Within r²SCAN, orthorhombic nickel germanide (Pnma, orthorhombic) is found to have an energy released in the reaction with solid sulfur of 0.73 eV per S atom and a first-step mass gain due to S uptake of 24.4 %.